DFT results

| Formula | Symmetry | System | measured | Functional | Remark | Result |
|---|---|---|---|---|---|---|
| PdGa phase | - | - | - | r2SCAN | - | volume change on forming from the elements -13.5 %; heat of formation -128.0 kJ/mol; energy above competing phases -20 kJ/mol; Young's modulus 152 GPa; bulk modulus 148 GPa; shear modulus 57 GPa |
| Cu1 Ir2 Y4 | R-3m, no. 166 | - | - | r2SCAN | - | energy above hull 17 meV/atom; cohesive energy 5.62 eV/atom; states at Fermi level 0.67 per eV per atom; unenhanced Sommerfeld coefficient 10.99 mJ/(mol K²); density 8.42 g/cm³; formation energy with spin-orbit coupling -0.668 eV/atom |
| Fe1 Sc3 Y1 | Pm-3m, no. 221 | - | - | r2SCAN | - | energy above hull 168 meV/atom; cohesive energy 4.06 eV/atom; states at Fermi level 1.01 per eV per atom; unenhanced Sommerfeld coefficient 11.85 mJ/(mol K²); density 3.85 g/cm³ |
| La1 Nb1 Pt2 Ta1 | I-4m2, no. 119 | - | - | PBEsol+DMFT | - | electronic heat capacity coefficient γ 18.505 mJ/(mol K²) |
| Ga1 Pt3 Zn2 | Cmmm, no. 65 | - | - | r2SCAN | - | energy above hull 30 meV/atom; cohesive energy 4.43 eV/atom; states at Fermi level 0.20 per eV per atom; unenhanced Sommerfeld coefficient 2.82 mJ/(mol K²); density 15.17 g/cm³; formation energy with spin-orbit coupling -0.594 eV/atom |
| amorphous Se81As19 | - | - | - | r2SCAN+rVV10 | a learned potential made the glass | vibrational entropy at 300 K 5.27 k_B per atom; zero-point energy 24.9 meV/atom |
| As1 S2 Zr2 | R-3m, no. 166 | - | - | r2SCAN+rVV10 | - | energy above hull 78 meV/atom; cohesive energy 5.81 eV/atom; states at Fermi level 0.42 per eV per atom; unenhanced Sommerfeld coefficient 4.95 mJ/(mol K²); density 4.89 g/cm³ |
| BaCdPF | P4/nmm | - | - | r2SCAN | - | isochoric heat capacity (50 K) 34.0 J/(mol K); isochoric heat capacity (100 K) 65.2 J/(mol K); isochoric heat capacity (200 K) 88.0 J/(mol K); isochoric heat capacity (298 K) 94.0 J/(mol K); isochoric heat capacity (600 K) 98.4 J/(mol K); isochoric heat capacity (1000 K) 99.2 J/(mol K) |
| Nb1 Pt2 Si2 Ti1 | Pmc21, no. 26 | 1/1 superlattice | - | PBEsol+DMFT | - | electronic heat capacity coefficient γ 11.538 mJ/(mol K²) |
| C2 P2 Ti3 V1 | P3m1, no. 156 | - | - | PBEsol+DMFT | - | electronic heat capacity coefficient γ 10.440 mJ/(mol K²) |
| Ag1 Ca1 F6 K2 | P4/mmm, no. 123 | - | - | r2SCAN | - | energy above hull 41 meV/atom; cohesive energy 4.04 eV/atom; states at Fermi level 0.11 per eV per atom; unenhanced Sommerfeld coefficient 2.6 mJ/(mol K²); density 3.37 g/cm³ |
| amorphous Se78Si22 | - | - | - | r2SCAN+rVV10 | a learned potential made the glass | vibrational entropy at 300 K 4.59 k_B per atom; zero-point energy 34.7 meV/atom |
| MgRh2Zn2 | P4/mbm | - | - | PBEsol+DMFT | - | electronic heat capacity coefficient γ 3.875 mJ/(mol K²) |
| fcc Ca | Fm-3m | - | standard entropy 9.9 cal/(mol K) (α, 298 K) | r2SCAN | - | vibrational entropy (50 K) 5.6 J/(mol K); vibrational entropy (100 K) 16.6 J/(mol K); vibrational entropy (200 K) 31.9 J/(mol K); vibrational entropy (298 K) 41.4 J/(mol K); vibrational entropy (600 K) 58.6 J/(mol K); vibrational entropy (1000 K) 71.3 J/(mol K) |
| HoCuGe | P63/mmc | - | - | r2SCAN | - | energy above hull 0.0 meV/atom; states at Fermi level 0.27 per eV per atom; unenhanced Sommerfeld coefficient 1.89 mJ/(mol K²); density 8.92 g/cm³ |
| Co1 Ga5 Sc1 | P4/mmm, no. 123 | - | - | PBEsol+DMFT | - | electronic heat capacity coefficient γ 5.124 mJ/(mol K²) |
| ordered In0.5Ga0.5O | R-3m, no. 166 | - | - | r2SCAN | - | vibrational entropy (50 K) 3.4 J/(mol K); vibrational entropy (100 K) 12.0 J/(mol K); vibrational entropy (200 K) 29.4 J/(mol K); vibrational entropy (298 K) 44.2 J/(mol K); vibrational entropy (600 K) 75.2 J/(mol K); vibrational entropy (1000 K) 99.6 J/(mol K) |
| Co2Al2SiGe | Imma | - | - | PBEsol+DMFT | - | electronic heat capacity coefficient γ 10.926 mJ/(mol K²) |
| Sc2MgSn3 | C2/c | - | - | r2SCAN | - | energy above hull 58 meV/atom; cohesive energy 3.73 eV/atom; states at Fermi level 0.44 per eV per atom; unenhanced Sommerfeld coefficient 6.18 mJ/(mol K²); density 5.68 g/cm³; formation energy with spin-orbit coupling -0.473 eV/atom |
| Co1 Ni5 Zn4 | P4/mmm, no. 123 | - | - | r2SCAN | - | energy above hull 28 meV/atom; cohesive energy 3.57 eV/atom; states at Fermi level 0.43 per eV per atom; unenhanced Sommerfeld coefficient 10.1 mJ/(mol K²); density 8.94 g/cm³ |
| Ba1 Co2 Ge1 | P63/mmc, no. 194 | at p = 6 GPa | - | PBEsol+DMFT | - | electronic heat capacity coefficient γ 16.484 mJ/(mol K²) |
| phi-Mn3Al10 | - | - | - | r2SCAN | - | heat capacity at constant pressure at 300 K 296 J/(mol K); specific heat at 300 K 0.681 J/(g K); electrons part of heat capacity 3 J/(mol K) |
| Ca5 Ga2 Pt1 | I4/mcm, no. 140 | - | - | r2SCAN | - | energy above hull 78 meV/atom; cohesive energy 3.25 eV/atom; states at Fermi level 0.67 per eV per atom; unenhanced Sommerfeld coefficient 12.64 mJ/(mol K²); density 4.07 g/cm³; formation energy with spin-orbit coupling -0.514 eV/atom |
| CuHgBeAlTe4 | I-4 | - | - | r2SCAN, harmonic | - | ratio of the lowest phonon gap's upper edge to its lower (1 if there is no gap) by r2SCAN 1.07; zero-point energy by r2SCAN 30.2 meV per atom; vibrational entropy at 298 K by r2SCAN 308.0 J/(mol K) |
| Ag3 Cu1 | P4/mmm, no. 123 | - | - | PBEsol | - | lowest optical phonon at the zone centre (negative if imaginary) 88.96 cm⁻¹; mean linear thermal expansion coefficient at 300 K 16.69 10⁻⁶/K; mean Grüneisen parameter at 300 K 2.415; heat capacity at constant pressure at 300 K 100.76 J/(mol K); entropy at 298.15 K 158.92 J/(mol K) |
| Hf4 Mn1 Pd15 | P4/mmm, no. 123 | - | - | r2SCAN | - | energy above hull 0.0 meV/atom; cohesive energy 5.30 eV/atom; states at Fermi level 0.16 per eV per atom; unenhanced Sommerfeld coefficient 7.4 mJ/(mol K²); density 12.57 g/cm³; formation energy with spin-orbit coupling -0.793 eV/atom |
| Cu1 La1 Si1 Te4 | P4/nbm, no. 125 | - | - | PET-MAD, harmonic, on a structure that the potential relaxed and DFT didn't | - | ratio of the lowest phonon gap's upper edge to its lower (1 if there is no gap) by a learned potential 1.19; zero-point energy by a learned potential 24.6 meV per atom; vibrational entropy at 298 K by a learned potential 293.3 J/(mol K) |
| N4 O1 Ti5 | I4/m, no. 87 | - | - | a learned potential, harmonic, on a structure that the potential relaxed and DFT didn't | - | ratio of the lowest phonon gap's upper edge to its lower (1 if there is no gap) by a learned potential 1.26; zero-point energy by a learned potential 72.7 meV per atom; vibrational entropy at 298 K by a learned potential 155 J/(mol K) |
| Ni4 Sn3 Y2 | Cmce, no. 64 | - | - | r2SCAN | - | energy above hull 89 meV/atom; cohesive energy 4.52 eV/atom; states at Fermi level 0.49 per eV per atom; unenhanced Sommerfeld coefficient 10.44 mJ/(mol K²); density 7.89 g/cm³; formation energy with spin-orbit coupling -0.445 eV/atom |
| P2 Sc1 Y2 | P4/mbm, no. 127 | - | - | r2SCAN | - | energy above hull 71 meV/atom; cohesive energy 5.23 eV/atom; states at Fermi level 0.77 per eV per atom; unenhanced Sommerfeld coefficient 9.10 mJ/(mol K²); density 4.46 g/cm³ |
| B3 Ir7 Sn4 | P63/m, no. 176 | - | - | r2SCAN | - | energy above hull 0.0 meV/atom; cohesive energy 6.12 eV/atom; states at Fermi level 0.39 per eV per atom; unenhanced Sommerfeld coefficient 12.9 mJ/(mol K²); density 14.53 g/cm³; formation energy with spin-orbit coupling -0.278 eV/atom |
| Ag2 In2 La1 | I4/mmm, no. 139 | - | - | r2SCAN | - | energy above hull 36 meV/atom; cohesive energy 3.27 eV/atom; states at Fermi level 0.53 per eV per atom; unenhanced Sommerfeld coefficient 6.20 mJ/(mol K²); density 7.94 g/cm³ |